| compound | symmetry | theory | result |
|---|---|---|---|
| Pd-Ni-In compound PdNiIn$_{3}$ | P3m1, trigonal | PET-OMat-S (machine-learned potential) | cell volume V (5 atoms) 97.47 Å³ |
| Ru-Mo compound RuMo | P4/mmm, tetragonal | PBEsol | cell volume V (Z = 1) 28.72 Å³ |
| half-Heusler MgCuSb | - | HSE06 | cell volume V 239.2 Å³; number of atoms in the cell 12; volume per atom 19.94 Å³ |
| SiB$_{2}$O$_{5}$ | C2, monoclinic | r2SCAN | cell volume V (16 atoms) 227.0 Å³; volume per atom 14.19 Å³ |